- HfTiBi (Pnma), neutral bismuth vacancy (V_Bi), 24-atom supercell: r²SCAN mean outward shift of the defect site's first shell of neighbours -0.414 Å, largest shift of a host atom 2.194 Å